Computed values

Within HSE06 hybrid DFT, K4BeAs2 (potassium beryllium arsenide) [R-3m] is found to have a calculated Eg of 1.61 eV.
BrF3 [Cmc21] was studied in r2SCAN+rVV10, where its mass per unit volume equals 3.81 g/cc, its energy relative to the most stable decomposition products equals -32 meV atom⁻¹ and its cohesive energy per atom equals 1.99 eV/atom.
LiMoN2H [P3m1] was studied in vdW-DF3-opt2, where its mass per unit volume equals 4.56 g/cc and its energy relative to the most stable decomposition products equals -10 meV atom⁻¹.
Within HSE06 hybrid DFT, a neutral sulfur vacancy (site 3 of 3) in a sheet of Pt4SeS7 (36-site supercell) (remark: doubtful) is found to have an ionization energy of 6.24 eV.
Within DFT-LDA, Co4HfZrSi4 (cobalt hafnium zirconium silicide) [P4/mmm] (uniaxial strain ∥ [110]: +2.4%) is found to have a mean density of states in a window of roughly ±0.2 eV centred on EF of 0.613 states/eV per atom.
Within r2SCAN meta-GGA, ZrWO5 (zirconium tungsten oxide) [I4mm] is found to have an electron effective mass m* of 0.46 m_e.
GdRhSi3 (gadolinium rhodium silicide) [I4mm] was studied in r2SCAN meta-GGA, where its mass per unit volume equals 6.73 g/cc, its energy relative to the most stable decomposition products equals -11 meV atom⁻¹, its cohesive energy per atom equals 5.50 eV/atom and its total DOS at the Fermi energy equals 0.31 per eV per atom.
Within r2SCAN+rVV10, Hf3AlN (hafnium aluminum nitride) [Cmcm] is found to have a heat of formation of -1.08 eV/atom.
Within PET-OMAD-S (machine-learned potential), Zn4SeS3 [P-43m] is found to have a vt (polycrystal) of 2.661 km/s and a ΘD (elastic) of 326.4 K.
Measurements on GeTe (R3m) at ambient pressure find a bulk modulus of 49.9 GPa. Within GGA-PBEsol, α-GeTe (at a pressure of 4 GPa) is found to have an incompressibility of 66 GPa.
LiCrO4 (lithium chromium oxide) [Cmcm] was studied in r2SCAN meta-GGA, where its heat of formation equals -1.58 eV/atom.
K2Te [Fm-3m] was studied in HSE06@PBE, where its calculated Eg equals 2.86 eV.
Within r2SCAN meta-GGA, the Li-Cd-Al-Sn compound Li12Cd3Al3Sn2 [R3m] is found to have a calculated Eg of 0.00 eV.
Within PET-MAD-S 1.6 (machine-learned potential), the (110) surface of MoN [I4/mmm] (6.0 Å film) is found to have a surface energy of 2.11 J/m2.
Within r2SCAN meta-GGA, Ga3Si5P2 [Pmm2] is found to have a mass per unit volume of 3.33 g/cc, an energy relative to the most stable decomposition products of 39 meV atom⁻¹, a cohesive energy per atom of 4.03 eV/atom and a total DOS at the Fermi energy of 0.09 per eV per atom.
NiMnO2(OH) [Cmc21] was studied in r2SCAN+U, where its mass per unit volume equals 4.88 g/cc and its energy relative to the most stable decomposition products equals -9 meV atom⁻¹.